Formula  Symmetry  Case  Method  Remark  Result
KCu2TaSe4  Ama2  -  r2SCAN+rVV10  -  static k value 10.0
MgCoAl$_{3}$  Pnma  -  r2SCAN  -  average Bader volume of Mg 7.3 Å3; average Bader volume of Co 32.3 Å3; average Bader volume of Al 13.6 Å3
HfZrTiPd4P4  Pm  -  r2SCAN  -  solar-weighted absorptance of an optically thick sample 48 %; light transmittance τ$_{v}$ of a 10 nm layer 23 %; spectral width of the indefinite-permittivity range 0.00 eV; average interband dielectric loss factor ε″ over the 800–2500 nm band 26
cubic perovskite PbVO$_{3}$  -  -  r2SCAN  -  calculated band gap 0.00 eV
Cs2PdO2  Cmc21  -  MACE-MPA-0 (machine-learned potential)  without LO-TO splitting  highest optical phonon frequency at Γ 405 1/cm
La$_{4}$IrAg  F-43m  -  r2SCAN  -  incompressibility 51 GPa
Ti$_{2}$ZnN MAX phase  -  -1.2% uniaxial strain along [1-100]  MACE-MPA-0 (machine-learned potential)  -  lowest zone-center optical phonon frequency (negative if imaginary) 68.68 1/cm
BaNd$_{2}$ZnS$_{5}$  I4/mcm  at 300 K  r2SCAN  -  median mean free path of heat-carrying phonons 20 nm; median group velocity of heat-carrying phonons 2.4 km s⁻¹; κ-weighted median phonon relaxation time 6.7 ps
K4OBr2  I4/mmm  (110) surface, ending in half a plane of K over K2OBr2, from the bulk band edges  r2SCAN+rVV10  -  surface EA 0.51 eV
3R-YCuO$_{2}$  -  Zr substitutional on Y (Zr$_\text{Y}$), in the growth that favours it most  r2SCAN with HSE06 band edges  -  formation energy E$_{f}$ of the defect with charge +1 for a Fermi level at the top of the valence band -0.37 eV; formation energy E$_{f}$ of the defect with charge 0 for a Fermi level at the top of the valence band 2.66 eV; formation energy E$_{f}$ of the defect with charge -1 for a Fermi level at the top of the valence band 5.35 eV
Fe$_{9}$O$_{10}$  P-1  -  r2SCAN+U  -  phonon free energy F$_{ph}$(50 K) 56 meV per atom; phonon free energy F$_{ph}$(100 K) 55 meV per atom; phonon free energy F$_{ph}$(200 K) 46 meV per atom; phonon free energy F$_{ph}$(298 K) 28 meV per atom; phonon free energy F$_{ph}$(600 K) -64 meV per atom; phonon free energy F$_{ph}$(1000 K) -242 meV per atom
Zr4Nb2Ga3N3  C2/c  -  r2SCAN  -  number of 4p electrons per gallium atom in filled states 2.2; occupied Ga 4p band center relative to the Fermi level -2.85 eV; number of 2p electrons per nitrogen atom in filled states 4.0; occupied N 2p band center relative to the Fermi level -5.80 eV